Calculated properties

ZnFeF4 in Cmmm / r2SCAN+U / cell volume (Z = 2): 142.6 Å³